First-principles data

When InTe (space group P-6m2) is calculated with LDA, the volume of the unit cell (8 atoms) is 272.0 Å³.
When TlSc (space group P4/mmm) is calculated with r²SCAN, the volume of the conventional unit cell (Z = 1) is 45.86 Å³.
When IrNiK₂O₆ (space group C2/m) is calculated with r²SCAN+U, the unit cell volume (40 atoms) is 585.6 Å³.
We ran PBE+D3 on cubic BAs and found that its unit cell volume (Z = 4) is 110.2 Å³ and its volume per atom is 13.77 Å³.
We ran rMS-RPBEl on GaAu₄Mg₃ (space group P4/mmm) and found that its cell volume V is 139.7 Å³, its number of atoms in the cell is 8 and its volume per atom is 17.46 Å³.
We ran HSE on ZnSb2 (space group Pna21) and found that its conventional cell volume (12 atoms) is 378.1 Å³.
When Y2In (space group P63/mmc) is calculated with GGA-PBE, the conventional cell volume is 171.2 Å³ and the number of atoms in the cell is 6.
We ran r²SCAN on Pa₂C₂Te (space group P3̄m1) and found that its cell volume V (5 atoms) is 102.4 Å³.
We ran OFR2 on Hf2Zr2CN3 (space group Pmmm) and found that its conventional cell volume (8 atoms) is 95.23 Å³.
We ran optB88-vdW on AlTa₂C MAX phase and found that its unit cell volume is 115.5 Å³ and its number of atoms in the cell is 8.
When Sn₂CdMgSr (space group F222) is calculated with PET-MAD-S 1.6 (machine-learned potential), the unit-cell volume is 560.3 Å³ and the number of formula units Z is 4.
We ran r²SCAN on AlIn₈Mg₂ (space group P4/mmm) and found that its unit-cell volume is 269.7 Å³ and its number of formula units Z is 1.
When ZrNi₂ZnO₅ (space group Pmma) is calculated with r²SCAN+U, the unit-cell volume is 801.4 Å³, the number of formula units Z is 8 and the volume per atom is 11.13 Å³.
We ran r²SCAN+rVV10 on orthorhombic NiGe and found that its cell volume V is 105.2 Å³, its number of atoms in the cell is 8 and its volume per atom is 13.15 Å³.
When GaAlIn₂Se₄ (space group C2) is calculated with r²SCAN, the volume of the conventional unit cell is 466.1 Å³ and the number of formula units Z is 2.
We ran r²SCAN on RhTcTi₂ (space group Fm3̄m) and found that its unit cell volume is 234.2 Å³ and its number of formula units Z is 4.
We ran GGA-PBE on Pt7Au (space group Fm-3m) and found that its volume of the conventional unit cell (32 atoms) is 506.2 Å³.
When NbHfSrNaO₆ (space group F4̄3m) is calculated with SevenNet-0 (machine-learned potential), the volume of the conventional unit cell is 542.8 Å³ and the number of formula units Z is 4.
When SnGaAu₃ (space group P2₁/m) is calculated with r²SCAN, the volume of the unit cell (Z = 2) is 202.6 Å³.
We ran LDA on rock-salt NbN and found that its conventional cell volume (8 atoms) is 82.76 Å³ and its volume per atom is 10.34 Å³.
When Ga₂InAgLa (space group Imm2) is calculated with GGA-PBEsol, the cell volume V (Z = 2) is 216.1 Å³.
We ran r²SCAN on Cu₄La₂Ba₃O₁₁ (space group I4mm) and found that its unit cell volume (Z = 2) is 574.8 Å³.
When AlLaRbF₇ (space group P2₁) is calculated with r²SCANh, the unit cell volume (20 atoms) is 293.4 Å³ and the volume per atom is 14.67 Å³.
We ran HSE on PbSn₂Si₅ (space group Cm) and found that its unit cell volume (Z = 2) is 408.8 Å³.
We ran r²SCAN+SOC on ScZrP2 (space group R-3m) and found that its volume of the conventional unit cell (hexagonal axes) is 222.9 Å³, its number of atoms in the cell is 12 and its volume per atom is 18.58 Å³.
When RuCo3Al4 (space group P4/mmm) is calculated with MS-B86bl, the unit cell volume (8 atoms) is 95.55 Å³ and the volume per atom is 11.94 Å³.
When Al₃Sc₂Ge (space group R3̄m) is calculated with OFR2, the unit cell volume (hexagonal axes) is 313.0 Å³ and the number of atoms in the cell is 18.
When CrAsSiO (space group Pmma) is calculated with SOGGA11, the conventional cell volume (Z = 2) is 113.5 Å³ and the volume per atom is 14.19 Å³.
When BeZn₃Te₄ (space group P4̄3m) is calculated with r²SCAN, the volume of the conventional unit cell (Z = 1) is 216.2 Å³.
We ran HSE06+D3 on W₂Al₃Bi₃Se₁₃ (space group P312) and found that its volume of the unit cell (Z = 2) is 1024 Å³.
When Sn2Sb2Te5 (space group Cm) is calculated with B1WC, the cell volume V is 576.7 Å³ and the number of atoms in the cell is 18.
We ran PBE+D3(BJ) on Hf₂TeSe₃ (space group P3m1) and found that its volume of the unit cell is 151.5 Å³, its number of formula units Z is 1 and its volume per atom is 25.25 Å³.